compound, symmetry, theory, remark, result
Rb2Te (dirubidium telluride), "P4/nmm, No. 129", DFT (PBE), -, conventional cell volume (Z = 2) 293.8 Å³
Ti3Mo5, "Fmmm, No. 69", HSE06 hybrid DFT, -, conventional cell volume (32 atoms) 496.9 Å³; volume per atom 15.53 Å³
Cr3Co, Pm-3n, MEAM (force field), -, conventional cell volume (Z = 2) 97.84 Å³; volume per atom 12.23 Å³
Hf2PdN, "Cmcm, No. 63", r2SCAN meta-GGA, -, conventional cell volume 239.0 Å³; number of formula units Z 4; volume per atom 14.94 Å³
Zn2In2S5, "R3m, No. 160", vdW-DF-cx, -, "conventional cell volume (hexagonal axes, 27 atoms) 603.2 Å³"
Cd4Sn2Se3S5, Pm, PET-MAD-S 1.6 (machine-learned potential), -, conventional cell volume 390.7 Å³; number of formula units Z 1; volume per atom 27.90 Å³
In2PN, "P3m1, No. 156", DFT (PBEsol), -, conventional cell volume 80.52 Å³; number of formula units Z 1; volume per atom 20.13 Å³
Li2MnO2, P-3m1, CHGNet 0.3.0 (machine-learned potential), -, conventional cell volume 48.05 Å³; number of formula units Z 1
CaF2 (calcium difluoride), "P42/mnm, No. 136", r2SCAN meta-GGA, -, conventional cell volume (6 atoms) 94.98 Å³
M-type yttrium orthotantalate, -, HSE06 hybrid DFT, -, conventional cell volume 293.2 Å³; number of atoms in the cell 24; volume per atom 12.22 Å³
marcasite-type FeSe2, Pnnm, DFT (PBE), doubtful, conventional cell volume (6 atoms) 99.98 Å³
Zr3O, "R-3c, No. 167", r2SCAN meta-GGA, -, "conventional cell volume (hexagonal axes, Z = 6) 431.8 Å³"
CuMn2AlO6, "P1, No. 1", r2SCAN+U, -, conventional cell volume 95.50 Å³; number of formula units Z 1
Hg2Zn4Se3Te3, "P3m1, No. 156", Stillinger-Weber (force field), -, conventional cell volume (12 atoms) 324.7 Å³
CB4Cl6O, "R3m, No. 160", DFT-LDA, -, "conventional cell volume (hexagonal axes, 36 atoms) 693.2 Å³; volume per atom 19.25 Å³"
Ti2MnIr, "Fm-3m, No. 225", r2SCAN meta-GGA, -, conventional cell volume (Z = 4) 222.9 Å³
CdCrRh2, "P4/mmm, No. 123", DFT (PBEsol), -, conventional cell volume 56.57 Å³; number of formula units Z 1; volume per atom 14.14 Å³
wolframite InTaO4, P2/c, r2SCAN meta-GGA, -, conventional cell volume 145.1 Å³; number of atoms in the cell 12; volume per atom 12.09 Å³
K5AuP2, "R-3m, No. 166", r2SCAN meta-GGA, -, "conventional cell volume (hexagonal axes, Z = 3) 720.1 Å³"
SnP2O7, P212121, HSE06 hybrid DFT, -, conventional cell volume (Z = 4) 559.2 Å³
Mo2N (dimolybdenum nitride), "R-3m, No. 166", HISS, -, conventional cell volume (hexagonal axes) 104.3 Å³; number of formula units Z 3
1T-manganese(IV) oxide, "P-3m1, No. 164", r2SCAN+U+rVV10, -, conventional cell volume (Z = 1) 31.41 Å³
HgI (dimercury diiodide), "Pm-3m, No. 221", rev-vdW-DF2, -, conventional cell volume (2 atoms) 61.09 Å³
SnSiO4, "I41/amd, No. 141", WC, -, conventional cell volume 262.0 Å³; number of atoms in the cell 24